Simulation summary

At the r2SCAN shifted to the HSE06 gap level, Li4PbPtO6 [C2] shows a zero-frequency electronic refractive index of 2.18, an ε_inf of 4.74, a n at 589 nm of 2.27, a long-wavelength Δn of 0.164, a Δn at 589 nm of 0.204 and an Abbe number (νd) of 16. At the r2SCAN+U+rVV10 shifted to the HSE06 gap level, Na2SrMnI6 [R3] shows a zero-frequency electronic refractive index of 1.93, an ε_inf of 3.73, a n at 589 nm of 1.99, a long-wavelength Δn of 0.003, a Δn at 589 nm of 0.004 and an Abbe number (νd) of 22. According to r2SCAN+rVV10 shifted to the HSE06 gap, K4Ru2OBr10 [I4/mmm] has a zero-frequency electronic refractive index of 2.42, an ε_inf of 5.86, a long-wavelength Δn of 0.962, a Δn at 589 nm of 4.253, a photon energy at which the direct absorption coefficient reaches 1 μm⁻¹ of 1.65 eV and a calculated offset of the absorption onset above the band gap of 0.20 eV. At the r2SCAN+rVV10 shifted to the HSE06 gap level, C20H22Cl2N2O6PdS2 [P-1] shows a zero-frequency electronic refractive index of 1.85, an ε_inf of 3.42, a n at 589 nm of 1.92, a long-wavelength Δn of 0.305, a Δn at 589 nm of 0.366 and a photon energy at which the direct absorption coefficient reaches 1 μm⁻¹ of 2.92 eV. According to r2SCAN+rVV10 shifted to the HSE06 gap, Ba3GaBi3 [Cmce] has a zero-frequency electronic refractive index of 3.54, an ε_inf of 12.5, a n at 589 nm of 3.83, a long-wavelength Δn of 0.194, a Δn at 589 nm of 0.225 and a photon energy at which the direct absorption coefficient reaches 1 μm⁻¹ of 0.81 eV. At the r2SCAN+U shifted to the HSE06 gap level, TlFeTeO6 [P-31c] shows a zero-frequency electronic refractive index of 2.19, an ε_inf of 4.79, a n at 589 nm of 2.31, a long-wavelength Δn of 0.067, a Δn at 589 nm of 0.064 and a photon energy at which the direct absorption coefficient reaches 1 μm⁻¹ of 2.68 eV. At the r2SCAN+U+rVV10 shifted to the HSE06 gap level, Ni3Si2O5(OH)4 [P31m] shows a zero-frequency electronic refractive index of 1.67, an ε_inf of 2.78, a n at 589 nm of 1.68, a long-wavelength Δn of 0.014, a Δn at 589 nm of 0.013 and an Abbe number (νd) of 58. According to r2SCAN shifted to the HSE06 gap, TlPd(SO4)2 [P-1] has a zero-frequency electronic refractive index of 2.01, an ε_inf of 4.03, a n at 589 nm of 2.16, a long-wavelength Δn of 0.135, a Δn at 589 nm of 0.169 and a photon energy at which the direct absorption coefficient reaches 1 μm⁻¹ of 2.44 eV. According to r2SCAN+rVV10 shifted to the HSE06 gap, K3TlBi2S6 [C2/m] has a zero-frequency electronic refractive index of 2.67, an ε_inf of 7.12, a n at 589 nm of 3.08, a long-wavelength Δn of 0.237, a Δn at 589 nm of 0.488 and a photon energy at which the direct absorption coefficient reaches 1 μm⁻¹ of 2.17 eV. According to r2SCAN+rVV10 shifted to the HSE06 gap, CH5N3 [P2_12_12_1] has a zero-frequency electronic refractive index of 1.67, an ε_inf of 2.78, a n at 589 nm of 1.69, a long-wavelength Δn of 0.178, a Δn at 589 nm of 0.192 and an Abbe number (νd) of 45. At the r2SCAN+U shifted to the HSE06 gap level, PbMgMn2F8 [Cmmm] shows a zero-frequency electronic refractive index of 1.57, an ε_inf of 2.45, a n at 589 nm of 1.58, a long-wavelength Δn of 0.030, a Δn at 589 nm of 0.030 and an Abbe number (νd) of 47. According to r2SCAN+rVV10 shifted to the HSE06 gap, Ba2PdPH [P2_1/m] has a zero-frequency electronic refractive index of 3.10, an ε_inf of 9.60, a n at 589 nm of 3.48, a long-wavelength Δn of 0.214, a Δn at 589 nm of 0.340 and a photon energy at which the direct absorption coefficient reaches 1 μm⁻¹ of 1.11 eV.